First-principles data

[DD-RSH-CAM] GeP4SiZn2 (I-4), arsenic-for-silicon substitution (AsSi): charge-state transition level (+/0) referenced to the VBM = 1.57 eV, charge-state transition level (+/0) under the CBM = 0.38 eV, charge-state transition level (0/-) referenced to the VBM = 1.90 eV, charge-state transition level (0/-) under the CBM = 0.05 eV
[PBE0] ferroelectric orthorhombic HfO2, strontium-for-hafnium substitution complexed with an oxygen monovacancy (SrHf–VO): charge-state transition level (0/-) referenced to the VBM = 4.68 eV, charge-state transition level (-/2-) referenced to the VBM = 5.29 eV, charge-state transition level (2-/4-) referenced to the VBM = 5.98 eV
[r²SCAN] diamond cubic Si (Fd-3m), Bi on Si's site next to Se on Si's site: charge-state transition level (+/0) referenced to the VBM = 0.66 eV
[HSE06] rutile (O2Ti), aluminum-for-titanium substitution complexed with a fluorine-for-oxygen substitution (AlTi–FO) (remark: sensitive to the host's soft mode): charge-state transition level (+/0) referenced to the VBM = 0.30 eV, charge-state transition level (+/0) under the CBM = 3.08 eV, charge-state transition level (0/-) referenced to the VBM = 3.15 eV, charge-state transition level (0/-) under the CBM = 0.24 eV